{"formula": "AuBaNSr", "sg": "Cmcm", "xc": "r2SCAN+rVV10", "mean electron effective mass [m_e]": 0.43}
{"formula": "K2Na2SeTe", "sg": "P4mm", "xc": "DFT-r2SCAN", "mean electron effective mass [m_e]": 0.26}
{"formula": "AsBrHg3O4", "sg": "P213", "xc": "DFT-r2SCAN", "mean electron effective mass [m_e]": 0.87}
{"formula": "Ca2PdSe", "sg": "R-3m", "xc": "DFT-r2SCAN", "mean electron effective mass [m_e]": 0.14}
{"formula": "BrCl2Cs3", "sg": "Cmcm", "xc": "DFT-PBEsol", "mean electron effective mass [m_e]": 0.39}
{"formula": "H2Rb2SSe", "sg": "Pm", "xc": "WC", "mean electron effective mass [m_e]": 0.36}
{"formula": "SrB2PtO6", "sg": "R-3", "xc": "DFT-PBEsol", "mean electron effective mass [m_e]": 2.53}
{"formula": "C12H2F8N2", "sg": "P21/c", "xc": "r2SCAN+rVV10", "mean electron effective mass [m_e]": 1.70}
{"formula": "HSeTl", "sg": "I4mm", "xc": "GLLB-SC", "remark": "doubtful", "mean electron effective mass [m_e]": 0.47}
{"formula": "chalcopyrite Sb2SiZn", "xc": "r2SCAN+rVV10", "mean electron effective mass [m_e]": 0.24}
{"formula": "tvalchrelidzeite (AsHg3S3Sb)", "xc": "r2SCAN+rVV10", "mean electron effective mass [m_e]": 0.56}
{"formula": "Br9C2La5", "sg": "Pnma", "xc": "r2SCAN+rVV10", "mean electron effective mass [m_e]": 6.70}